Computed values

Q: What does HSE06 give for Li2MnF3 [P4/mmm]?
A: The calculated electronic band gap is 1.01 eV.

Q: What does r2SCAN give for orthorhombic Pt<sub>5</sub>Cu<sub>6</sub>Zn [Immm, no. 71]?
A: The Fermi-level DOS including spin-orbit effects is 0.41 per eV per atom and the E<sub>coh</sub> with spin-orbit coupling is 4.42 eV/atom.